rMS-RPBEl predicts that Pt₇Ni in Fm-3m, cubic has a unit-cell volume (32 atoms) of 465.4 Å³. r2SCAN+rVV10 predicts that Ba2CeUSe6 in P21/c has a volume of the conventional unit cell of 636.8 Å³ and a number of formula units Z of 2. r2SCANh predicts that calcite-type gallium borate in R-3c, rhombohedral has a unit cell volume (hexagonal axes) of 254.7 Å³ and a number of formula units Z of 6. MACE-MPA-0 (machine-learned potential) gives InGaNSb in R3m a unit cell volume (hexagonal axes) of 266.7 Å³, a number of atoms in the cell of 12 and a volume per atom of 22.22 Å³. hybrid DFT (HSE06) predicts that ZnBe₂S₃ in Cc, monoclinic has a cell volume V of 383.0 Å³, a number of atoms in the cell of 24 and a volume per atom of 15.96 Å³. DFT (r2SCAN) gives BiF3 in I-4 a cell volume of 437.8 Å³ and a number of atoms in the cell of 32. DFT (r2SCAN) gives Cs₂Co₃NbS₄ in C222, orthorhombic a volume of the conventional unit cell (Z = 2) of 427.4 Å³. DFT (r2SCAN) gives K₃AlF₆ (potassium hexafluoroaluminate) in Fm-3m, cubic a unit cell volume (40 atoms) of 624.0 Å³. vdW-DF3-opt1 gives ZnRhIn₂ in P4/mmm, tetragonal a unit cell volume of 69.86 Å³ and a number of formula units Z of 1. DFT (r2SCAN) predicts that PaPt₂Al in P6₃/mmc, hexagonal has a cell volume V (8 atoms) of 151.3 Å³ and a volume per atom of 18.91 Å³. DFT (PBEsol) predicts that TaFe2 in P63/mmc has a unit cell volume of 148.0 Å³ and a number of atoms in the cell of 12. DFT (PBEsol) gives Au₂Ag₃In₅Sn₂ in Cm, monoclinic a conventional cell volume of 522.0 Å³ and a number of formula units Z of 2. DFT (PBEsol) predicts that ZnZrF₆ (zinc hexafluorozirconate) in P-31c, trigonal has a volume of the unit cell (16 atoms) of 225.0 Å³. DFT (r2SCAN) gives Sr4Ru2WO12 in R-3 a unit cell volume (hexagonal axes) of 728.5 Å³ and a number of formula units Z of 3. r2SCAN+rVV10 predicts that Ag2TeSe in Cm has a conventional cell volume (8 atoms) of 207.8 Å³. DFT (PBEsol) predicts that Fe₃Co₂Ni in P4/mmm, tetragonal has a volume of the unit cell (Z = 1) of 66.56 Å³. r2SCAN+rVV10 gives K3SmAc2S6 in C2/m a cell volume (24 atoms) of 704.6 Å³ and a volume per atom of 29.36 Å³. r2SCAN+rVV10 predicts that Cs₂AgUBr₆ in I4/m, tetragonal has a unit cell volume of 723.6 Å³ and a number of atoms in the cell of 20. DFT (r2SCAN) predicts that ZnPo (zinc polonide) in P6₃mc, hexagonal has a unit cell volume of 126.7 Å³, a number of atoms in the cell of 4 and a volume per atom of 31.68 Å³. r2SCAN+rVV10 gives Li₂Cu₈Sn₃ in P-3m1, trigonal a unit cell volume (Z = 1) of 186.4 Å³. EAM (force field) predicts that Au in Im-3m has a cell volume V of 34.51 Å³, a number of atoms in the cell of 2 and a volume per atom of 17.26 Å³. r2SCAN+D4 gives MgGa₂O₄ (magnesium gallate) in Cmcm, orthorhombic a volume of the conventional unit cell of 260.1 Å³ and a number of atoms in the cell of 28. DFT (r2SCAN) gives NaC (sodium carbide) in P-6m2, hexagonal a unit cell volume (Z = 1) of 26.22 Å³. DFT (PBEsol) gives Rb2CaMgSb2 in P-4m2 a unit cell volume (6 atoms) of 217.1 Å³. DFT (PBEsol) gives GaScAl₂N₄ in R-3m, rhombohedral a unit cell volume (hexagonal axes) of 223.5 Å³ and a number of formula units Z of 3. mBEEF gives B₂Al₄AsSb₅ in P3m1, trigonal a cell volume (12 atoms) of 293.5 Å³. DFT (r2SCAN) predicts that KGa₂Sn₂ in I4/mmm, tetragonal has a unit-cell volume (10 atoms) of 262.7 Å³. DFT (PBE) gives ordered In₀.₂₅Ga₀.₇₅N in P-43m, cubic a volume of the conventional unit cell (8 atoms) of 102.1 Å³ and a volume per atom of 12.76 Å³. DFT (r2SCAN) gives Zr₂SiN₄ in P6₃/mmc, hexagonal a unit cell volume of 155.7 Å³ and a number of atoms in the cell of 14. PET-OMAD-S (machine-learned potential) gives Ta₂HfW₂C₅ in C2/m, monoclinic a cell volume V (20 atoms) of 217.5 Å³ and a volume per atom of 10.87 Å³. DFT (r2SCAN) gives In4Bi2SbSe in I-42m a unit cell volume of 587.7 Å³ and a number of formula units Z of 2. r2SCAN+rVV10 gives ordered Hg₀.₅Cd₀.₅Te in Pbcn, orthorhombic a unit-cell volume (16 atoms) of 529.8 Å³.